DFT results

1. rhombohedral Ca3Au4Sn (R-3m), 119Sn nuclear gamma resonance (NGR) spectrum: DFT-r2SCAN Sn isomer shift δ (vs. CaSnO3 or SnO2) 2.27 mm/s, Sn Mössbauer ΔE_Q -0.25 mm/s, main component V_zz of the EFG tensor at Sn 3.07 ×10²¹ V/m², asymmetry parameter of the electric field gradient at Sn 0.00
2. monoclinic TiSi2O6 (C2): HSEsol magnetic moment per atom 0.00 Bohr magnetons per atom